Pd<sub>2</sub>OF<sub>2</sub> (P1) / r2SCAN shifted to the HSE06 gap / refractive index in the long-wavelength limit: 3.00 / high-frequency dielectric constant: 9.02 / refractive index at 589 nm: 2.38 / optical birefringence (λ → ∞): 0.622 / refractive-index anisotropy at 589 nm: 0.929 / energy at which direct absorption first reaches 1 per micrometre: 1.50 eV
C<sub>24</sub>H<sub>22</sub>K<sub>2</sub>O<sub>12</sub>P<sub>4</sub> (P-1) / r2SCAN+rVV10 shifted to the HSE06 gap / refractive index in the long-wavelength limit: 1.80 / high-frequency dielectric constant: 3.24 / refractive index at 589 nm: 1.86 / optical birefringence (λ → ∞): 0.364 / refractive-index anisotropy at 589 nm: 0.461 / V<sub>d</sub>: 15
C<sub>9</sub>H<sub>10</sub>N<sub>3</sub>O<sub>9</sub>Sm (P-1) / r2SCAN+rVV10 shifted to the HSE06 gap / refractive index in the long-wavelength limit: 1.73 / high-frequency dielectric constant: 3.00 / refractive index at 589 nm: 1.78 / optical birefringence (λ → ∞): 0.341 / refractive-index anisotropy at 589 nm: 0.393 / V<sub>d</sub>: 22
Cs<sub>2</sub>MnAuS<sub>4</sub> (Amm2) / r2SCAN+rVV10 shifted to the HSE06 gap / refractive index in the long-wavelength limit: 2.08 / high-frequency dielectric constant: 4.35 / refractive index at 589 nm: 2.26 / optical birefringence (λ → ∞): 0.690 / refractive-index anisotropy at 589 nm: 0.944 / energy at which direct absorption first reaches 1 per micrometre: 3.02 eV
NaSrTlSn (F-43m) / r2SCAN shifted to the HSE06 gap / refractive index in the long-wavelength limit: 8.80 / high-frequency dielectric constant: 77.5 / refractive index at 589 nm: 0.85 / energy at which direct absorption first reaches 1 per micrometre: 0.55 eV / computed absorption onset relative to the band gap: 0.19 eV / energy at which direct absorption first reaches 10 per micrometre: 0.65 eV
PbMnBr6 (P-31m) / r2SCAN+U+rVV10 shifted to the HSE06 gap / refractive index in the long-wavelength limit: 2.67 / high-frequency dielectric constant: 7.11 / refractive index at 589 nm: 1.69 / optical birefringence (λ → ∞): 0.161 / refractive-index anisotropy at 589 nm: 0.389 / energy at which direct absorption first reaches 1 per micrometre: 0.90 eV
Ag<sub>2</sub>P<sub>3</sub> (C2/m) / r2SCAN shifted to the HSE06 gap / refractive index in the long-wavelength limit: 3.42 / high-frequency dielectric constant: 11.7 / refractive index at 589 nm: 4.24 / optical birefringence (λ → ∞): 0.330 / refractive-index anisotropy at 589 nm: 0.594 / energy at which direct absorption first reaches 1 per micrometre: 1.61 eV
K<sub>2</sub>LiUTe<sub>4</sub> (P2/m) / r2SCAN+rVV10 shifted to the HSE06 gap / refractive index in the long-wavelength limit: 2.74 / high-frequency dielectric constant: 7.52 / refractive index at 589 nm: 2.65 / optical birefringence (λ → ∞): 0.499 / refractive-index anisotropy at 589 nm: 0.508 / energy at which direct absorption first reaches 1 per micrometre: 1.07 eV